Calculations on BaIr2O6Sn (C2/m, monoclinic) (temperature: 300) with HSE06 yield a lattice thermal conductivity along c at 300 K by the Boltzmann equation in HSE06 of 3.47 W/(m K).
Calculations on GeO4Ti (Cmmm, orthorhombic) (temperature: 300, grain: 20) with HSE06 yield a lattice thermal conductivity along c at 300 K by the Boltzmann equation in HSE06 of 27.16 W/(m K).